With DFT-HSE06, we obtain for the V(Mg)–Li(Mg) center in rocksalt magnesia (remark: the host may rearrange around Li_Mg–v_Mg(+1)) an ε(+1/0) − Ev of 0.27 eV and an Ec − ε(+1/0) of 6.27 eV.
Calculations on the Ni(Ge) defect in eulytite-type BGO with r2SCAN with HSE06 band edges (remark: further charges may be stable) yield an ε(-2/-3) − Ev of 4.37 eV, an ε(-3/-4) − Ev of 4.68 eV and an Ec − ε(-3/-4) of 0.28 eV.
With r2SCAN with HSE06 band edges, we obtain for germanium-site dysprosium in Ge(SO3)2 (#14) (remark: further charges may be stable; 4f levels left out) an ε(+1/0) − Ev of 1.32 eV, an Ec − ε(+1/0) of 3.75 eV, an ε(0/-1) − Ev of 2.30 eV and an Ec − ε(0/-1) of 2.77 eV.
Calculations on Se on Br's site in TbBi2O4Br (P4/mmm) with r2SCAN with HSE06 band edges (remark: 4f levels left out) yield an ε(0/-1) − Ev of 1.08 eV and an Ec − ε(0/-1) of 1.19 eV.
With DFT-r2SCAN, we obtain for the Ag(i) defect in O60La40 glass (mean over sites) (remark: the same calculation in HSE06 failed its lab check; a learned potential made the glass) an ε(+3/+2) − Ev of 0.58 eV, an ε(+2/+1) − Ev of 0.29 eV, an ε(+1/0) − Ev of 2.50 eV, an ε(0/-1) − Ev of 2.05 eV, an ε(+3/+1) − Ev of 0.43 eV and an ε(+1/-1) − Ev of 2.28 eV.
With DD-RSH-CAM, we obtain for the In(Cd) defect in CdHgMg2S4 (I-42m, no. 121) an ε(+1/0) − Ev of 3.24 eV and an Ec − ε(+1/0) of 0.04 eV.
With DFT-HSE06, we obtain for the N(Se) defect in SnGa4Sb2Se (I-42m, no. 121) an ε(0/-1) − Ev of 0.02 eV and an Ec − ε(0/-1) of 0.65 eV.
Calculations on the V(Si)–Zr(Si) center in α-quartz silicon dioxide with PBE0 (remark: Zr_Si–v_Si(-2) can rearrange into a lower defect; Zr_Si–v_Si(-2) may not be converged; Zr_Si–v_Si(-4) can rearrange into a lower defect; Zr_Si–v_Si(-4) has rearranged away from the named sites; Zr_Si–v_Si(-4) may not be converged; Zr_Si–v_Si can rearrange into a lower defect) yield an ε(-2/-4) − Ev of 6.34 eV.
With DD-RSH-CAM, we obtain for Al on Be's site in CdBeS2 (Pna21) an ε(+1/-1) − Ev of 3.92 eV and an Ec − ε(+1/-1) of 0.23 eV.
With DD-RSH-CAM, we obtain for the Nb(Zr) defect in ZrSr2O4 (Pbam, no. 55) an ε(+1/0) − Ev of 4.52 eV, an Ec − ε(+1/0) of 2.03 eV and an ε(0/-1) − Ev of 6.02 eV.
With r2SCAN with HSE06 band edges, we obtain for F on O's site in Sn3GeO8 (Immm) (site 8m at 0.27 0 0.19) an ε(+1/0) − Ev of 2.85 eV and an Ec − ε(+1/0) of 0.02 eV.
With r2SCAN with HSE06 band edges, we obtain for the B(C) defect in Al3ScC3 (P63/mmc, no. 194) (site 4f at 1/3 2/3 0.09) an ε(0/-1) − Ev of 0.04 eV and an Ec − ε(0/-1) of 0.71 eV.
Calculations on the V(Si) defect in Sr2Si2Se5 (P21/c, no. 14) (site 4e at 0.49 0.02 0.69) with r2SCAN+rVV10 with HSE06 band edges (remark: further charges may be stable) yield an ε(-2/-3) − Ev of 2.20 eV, an Ec − ε(-2/-3) of 0.65 eV, an ε(-3/-4) − Ev of 2.31 eV and an Ec − ε(-3/-4) of 0.53 eV.
With DFT-HSE06, we obtain for the Ni(Ge) defect in O66.67Ge33.33 glass (mean over sites) (remark: this method failed its lab check; a learned potential made the glass) an ε(+1/0) − Ev of 1.67 eV, an Ec − ε(+1/0) of 3.55 eV, an ε(0/-1) − Ev of 1.92 eV, an Ec − ε(0/-1) of 3.31 eV, an ε(-1/-2) − Ev of 4.40 eV and an Ec − ε(-1/-2) of 0.82 eV.
With DD-RSH-CAM, we obtain for the V(O) defect in Sn9TiO20 (C2/m, no. 12) (site 4i at 0.06 0 0.25) (remark: further charges may be stable) an ε(+2/0) − Ev of 3.66 eV and an Ec − ε(+2/0) of 0.81 eV.
With r2SCAN with HSE06 band edges, we obtain for the V(Li) defect in Li3NaSiO4 (I41/a, no. 88) (site 16f at 0.0 0.39 0.32) (remark: further charges may be stable) an ε(0/-1) − Ev of 1.93 eV and an Ec − ε(0/-1) of 4.54 eV.
With r2SCAN with HSE06 band edges, we obtain for the O(i) defect in ZnMg5O6 (C2/m, no. 12) (remark: further charges may be stable) an ε(+1/0) − Ev of 0.85 eV, an Ec − ε(+1/0) of 4.65 eV, an ε(0/-2) − Ev of 4.39 eV and an Ec − ε(0/-2) of 1.11 eV.
With DFT-r2SCAN, we obtain for the Cu(Si) defect in O63.64La18.18Si18.18 glass (mean over sites) (remark: the same calculation in HSE06 failed its lab check; a learned potential made the glass) an ε(-1/-2) − Ev of 1.55 eV and an ε(-2/-3) − Ev of 2.98 eV.
With r2SCAN+rVV10 with HSE06 band edges, we obtain for the F(Se) defect in Ba3P2Se8 (P21/c, no. 14) (site 4e at 0.12 0.55 0.15) an ε(+1/-1) − Ev of 1.19 eV and an Ec − ε(+1/-1) of 0.84 eV.
With DFT-HSE06, we obtain for Rh on Ta's site in Sr2RhTaO6 (I4/m) (remark: further charges may be stable) an ε(0/-1) − Ev of 0.44 eV, an Ec − ε(0/-1) of 2.58 eV, an ε(-1/-2) − Ev of 1.23 eV and an Ec − ε(-1/-2) of 1.79 eV.
Calculations on the Eu(Bi) defect in Bi2Sr2O2Se3 (C2/m, no. 12) with r2SCAN with HSE06 band edges yield an ε(0/-1) − Ev of 0.78 eV and an Ec − ε(0/-1) of 0.91 eV.
With DD-RSH-CAM, we obtain for the In(P) defect in In2Ba3P4 (C2/c, no. 15) (site 8f at 0.12 0.33 0.03) (remark: further charges may be stable) an ε(+4/+1) − Ev of 0.27 eV, an Ec − ε(+4/+1) of 1.65 eV, an ε(+1/0) − Ev of 0.60 eV, an Ec − ε(+1/0) of 1.33 eV, an ε(0/-1) − Ev of 0.91 eV and an Ec − ε(0/-1) of 1.01 eV.
With DD-RSH-CAM, we obtain for Li on Zn's site in ZnIn2TeSe3 (P1) (remark: further charges may be stable) an ε(0/-1) − Ev of 0.23 eV and an Ec − ε(0/-1) of 1.75 eV.
Calculations on the Sn(As) defect in orpiment (arsenic(III) sulfide) (site 4e at 0.38 0.18 0.01) with DFT-HSE06 yield an ε(+1/0) − Ev of 0.80 eV, an Ec − ε(+1/0) of 1.92 eV, an ε(0/-1) − Ev of 1.06 eV and an Ec − ε(0/-1) of 1.66 eV.